At the a dielectric-dependent hybrid + SOC level, PbTiO3/KNbO3 on PbTiO3(001) (remark: this method failed a lab check: barrier for electrons) shows a CBO (KNbO₃ − PbTiO₃) of -0.535 eV.
According to HSE06 + SOC, In0.125Al0.875As0.625Sb0.375/In0.625Al0.125Ga0.25As on InP(001) has a CBO (In₀.₆₂₅Al₀.₁₂₅Ga₀.₂₅As − In₀.₁₂₅Al₀.₈₇₅As₀.₆₂₅Sb₀.₃₇₅) of -0.866 eV, a VBO (In₀.₁₂₅Al₀.₈₇₅As₀.₆₂₅Sb₀.₃₇₅ − In₀.₆₂₅Al₀.₁₂₅Ga₀.₂₅As) of 0.008 eV, a computed band gap of In₀.₁₂₅Al₀.₈₇₅As₀.₆₂₅Sb₀.₃₇₅ of 1.588 eV and a computed band gap of In₀.₆₂₅Al₀.₁₂₅Ga₀.₂₅As of 0.730 eV.
According to a dielectric-dependent hybrid + SOC, the β-Al₀.₂₅In₀.₅Ga₁.₂₅O₃/β-Al₁.₂₅In₀.₅Ga₀.₂₅O₃ interface, (010) orientation, at the in-plane lattice constant of β-Al₀.₂₅In₀.₅Ga₁.₂₅O₃ has a CBO (β-Al₁.₂₅In₀.₅Ga₀.₂₅O₃ − β-Al₀.₂₅In₀.₅Ga₁.₂₅O₃) of 0.663 eV, a computed band gap of β-Al₀.₂₅In₀.₅Ga₁.₂₅O₃ of 4.544 eV and a computed band gap of β-Al₁.₂₅In₀.₅Ga₀.₂₅O₃ of 5.431 eV.
At the HSE06 + SOC level, the Ge₀.₈₄₃₇₅Si₀.₁₅₆₂₅/Ge₀.₅₃₁₂₅Si₀.₄₆₈₇₅ interface, (001) orientation, at the in-plane lattice constant of Si₀.₅Ge₀.₅ shows a CBO (Ge0.53125Si0.46875 − Ge0.84375Si0.15625) of -0.155 eV, a VBO (Ge0.84375Si0.15625 − Ge0.53125Si0.46875) of 0.326 eV, a computed band gap of Ge0.84375Si0.15625 of 0.794 eV and a computed band gap of Ge0.53125Si0.46875 of 0.965 eV.
According to HSE06 + SOC, the Cd₀.₆₈₇₅Hg₀.₃₁₂₅Se/ZnTe interface, (110) orientation, at the in-plane lattice constant of CdSe₀.₇₅Te₀.₂₅ has a CBO (ZnTe − Cd0.6875Hg0.3125Se) of 1.54 eV, a VBO (Cd0.6875Hg0.3125Se − ZnTe) of -0.533 eV, a computed band gap of Cd0.6875Hg0.3125Se of 0.724 eV and a computed band gap of ZnTe of 1.73 eV.
At the HSE06 + SOC level, the Ga₀.₄₃₇₅Al₀.₅₆₂₅N/Al₀.₉₃₇₅In₀.₀₆₂₅N interface, (0001) orientation, at the in-plane lattice constant of AlN shows a CBO (Al0.9375In0.0625N − Ga0.4375Al0.5625N) of 0.268 eV, a computed band gap of Ga0.4375Al0.5625N of 4.539 eV and a computed band gap of Al0.9375In0.0625N of 4.974 eV.
At the HSE06 + SOC level, the Ga₀.₅₆₂₅In₀.₄₃₇₅As/Al₀.₅In₀.₅P interface, (001) orientation, at the in-plane lattice constant of In₀.₃₇₅Ga₀.₆₂₅As shows a CBO (Al0.5In0.5P − Ga0.5625In0.4375As) of 0.560 eV, a VBO (Ga0.5625In0.4375As − Al0.5In0.5P) of 0.644 eV, a computed band gap of Ga0.5625In0.4375As of 0.723 eV and a computed band gap of Al0.5In0.5P of 1.93 eV.
At the HSE06 + SOC level, Zn0.4375Cd0.5625Te/MgSe on GaSb(001) shows a CBO (MgSe − Zn₀.₄₃₇₅Cd₀.₅₆₂₅Te) of 0.195 eV, a VBO (Zn₀.₄₃₇₅Cd₀.₅₆₂₅Te − MgSe) of 1.69 eV, a computed band gap of Zn₀.₄₃₇₅Cd₀.₅₆₂₅Te of 1.48 eV and a computed band gap of MgSe of 3.36 eV.
According to a dielectric-dependent hybrid + SOC, the SrZrO₃/PbTi₀.₅Zr₀.₅O₃ interface, (001) orientation, at the in-plane lattice constant of SrZrO₃ (remark: this method failed a lab check: barrier for electrons) has a CBO (PbTi0.5Zr0.5O3 − SrZrO3) of -1.49 eV.
According to HSE06 + SOC, In0.25Al0.375Ga0.375P/In0.625Al0.25Ga0.125P on GaAs(001) has a CBO (In₀.₆₂₅Al₀.₂₅Ga₀.₁₂₅P − In₀.₂₅Al₀.₃₇₅Ga₀.₃₇₅P) of 0.159 eV, a VBO (In₀.₂₅Al₀.₃₇₅Ga₀.₃₇₅P − In₀.₆₂₅Al₀.₂₅Ga₀.₁₂₅P) of -0.038 eV, a computed band gap of In₀.₂₅Al₀.₃₇₅Ga₀.₃₇₅P of 1.982 eV and a computed band gap of In₀.₆₂₅Al₀.₂₅Ga₀.₁₂₅P of 2.103 eV.
At the HSE06 + SOC level, the Zn₀.₁₂₅Mg₀.₈₇₅S₀.₆₂₅Te₀.₃₇₅/Zn₀.₈₁₂₅Cd₀.₁₈₇₅Se₀.₁₈₇₅Te₀.₈₁₂₅ interface, (001) orientation, at the in-plane lattice constant of GaSb shows a CBO (Zn₀.₈₁₂₅Cd₀.₁₈₇₅Se₀.₁₈₇₅Te₀.₈₁₂₅ − Zn₀.₁₂₅Mg₀.₈₇₅S₀.₆₂₅Te₀.₃₇₅) of -0.270 eV, a VBO (Zn₀.₁₂₅Mg₀.₈₇₅S₀.₆₂₅Te₀.₃₇₅ − Zn₀.₈₁₂₅Cd₀.₁₈₇₅Se₀.₁₈₇₅Te₀.₈₁₂₅) of -0.797 eV, a computed band gap of Zn₀.₁₂₅Mg₀.₈₇₅S₀.₆₂₅Te₀.₃₇₅ of 2.733 eV and a computed band gap of Zn₀.₈₁₂₅Cd₀.₁₈₇₅Se₀.₁₈₇₅Te₀.₈₁₂₅ of 1.665 eV.
At the HSE06 + SOC level, the In₀.₄₃₇₅Ga₀.₅₆₂₅As₀.₄₃₇₅Sb₀.₅₆₂₅/Ga₀.₀₆₂₅In₀.₉₃₇₅As interface, (001) orientation, at the in-plane lattice constant of InAs shows a CBO (Ga0.0625In0.9375As − In0.4375Ga0.5625As0.4375Sb0.5625) of -0.410 eV, a VBO (In0.4375Ga0.5625As0.4375Sb0.5625 − Ga0.0625In0.9375As) of 0.380 eV, a computed band gap of In₀.₄₃₇₅Ga₀.₅₆₂₅As₀.₄₃₇₅Sb₀.₅₆₂₅ of 0.307 eV and a computed band gap of Ga0.0625In0.9375As of 0.277 eV.
At the HSE06 + SOC level, the GaN/In₀.₁₂₅Al₀.₈₁₂₅Ga₀.₀₆₂₅N interface, (0001) orientation, at the in-plane lattice constant of GaN shows a CBO (In₀.₁₂₅Al₀.₈₁₂₅Ga₀.₀₆₂₅N − GaN) of 0.560 eV, a computed band gap of GaN of 3.22 eV and a computed band gap of In₀.₁₂₅Al₀.₈₁₂₅Ga₀.₀₆₂₅N of 4.22 eV.